Cs2NaAl3F12 (R-3m)
functional: r²SCAN
electron Frohlich coupling: 5.40
electron polaron binding: 204 meV
electron polaron mass: 2.4 m_e
mean longitudinal polar phonon: 35 meV

hexagonal KZnAs (P-6m2)
functional: r2SCAN+rVV10 and r2SCAN
electron Frohlich coupling: 0.326
electron polaron binding: 7.5 meV
electron polaron mass: 0.092 m_e
hole Frohlich coupling: 0.713
hole polaron binding: 16 meV

La2YScS6 (P21/c)
functional: r²SCAN
electron Frohlich coupling: 2.24
electron polaron binding: 85 meV
electron polaron mass: 1.9 m_e
hole Frohlich coupling: 1.63
hole polaron binding: 62 meV
hole polaron mass: 0.84 m_e

orthorhombic Al2GeO4F2 (Pnma)
functional: r²SCAN
electron Frohlich coupling: 1.84
electron polaron binding: 170 meV
electron polaron mass: 0.65 m_e
hole Frohlich coupling: 4.50
hole polaron binding: 432 meV
mean longitudinal polar phonon: 90 meV

CaV2O6 (C2/c)
functional: r²SCAN
electron Frohlich coupling: 5.07
electron polaron binding: 377 meV
hole Frohlich coupling: 5.66
mean longitudinal polar phonon: 70 meV

cubic PtAsP (P213)
functional: r²SCAN
electron Frohlich coupling: 0.068
electron polaron binding: 2.1 meV
electron polaron mass: 0.20 m_e
hole Frohlich coupling: 0.072
hole polaron binding: 2.3 meV
hole polaron mass: 0.22 m_e

orthorhombic CaAlPO (Pmc21)
functional: r²SCAN
electron Frohlich coupling: 0.950
electron polaron binding: 54 meV
electron polaron mass: 0.39 m_e
hole Frohlich coupling: 1.71
hole polaron binding: 99 meV
hole polaron mass: 1.5 m_e

rhombohedral Zn2Ga2O5 (R3m)
functional: r²SCAN
electron Frohlich coupling: 1.15
electron polaron binding: 79 meV
electron polaron mass: 0.29 m_e
mean longitudinal polar phonon: 67 meV

Th3As4 (I-43d)
functional: r2SCAN+rVV10 and r2SCAN
electron Frohlich coupling: 0.264
electron polaron binding: 6.6 meV
electron polaron mass: 0.33 m_e
hole Frohlich coupling: 0.410
hole polaron binding: 10 meV
hole polaron mass: 0.74 m_e

orthorhombic Li2CdSnS4 (Pmn21)
functional: r²SCAN
electron Frohlich coupling: 0.892
electron polaron binding: 35 meV
electron polaron mass: 0.34 m_e
hole Frohlich coupling: 1.97
hole polaron binding: 79 meV
hole polaron mass: 2.2 m_e

monoclinic Ti(CO3)2 (P21/c)
functional: r²SCAN
electron Frohlich coupling: 2.54
electron polaron binding: 242 meV
electron polaron mass: 1.7 m_e
hole Frohlich coupling: 3.64
hole polaron binding: 353 meV
hole polaron mass: 4.7 m_e

orthorhombic CuInZrSe3 (Cmcm)
functional: r²SCAN
electron Frohlich coupling: 1.15
electron polaron binding: 22 meV
electron polaron mass: 0.60 m_e
hole Frohlich coupling: 0.783
hole polaron binding: 15 meV
hole polaron mass: 0.29 m_e

Mg2ZnN2 (I4/mmm)
functional: r²SCAN
electron Frohlich coupling: 0.757
electron polaron binding: 53 meV
electron polaron mass: 0.49 m_e
hole Frohlich coupling: 1.42
hole polaron binding: 101 meV

rhombohedral TlInS2 (R-3m)
functional: r²SCAN
electron Frohlich coupling: 1.10
electron polaron binding: 28 meV
electron polaron mass: 0.32 m_e
hole Frohlich coupling: 1.69
hole polaron binding: 45 meV
hole polaron mass: 0.69 m_e

Ba2(H2PO3)2(C2O4) (C2/c)
functional: r2SCAN+rVV10 and r2SCAN
electron Frohlich coupling: 7.58
hole Frohlich coupling: 10.9
mean longitudinal polar phonon: 46 meV

trigonal Al2WO6 (P-31m)
functional: r²SCAN
electron Frohlich coupling: 3.21
electron polaron binding: 335 meV
hole Frohlich coupling: 2.10
hole polaron binding: 216 meV
hole polaron mass: 1.6 m_e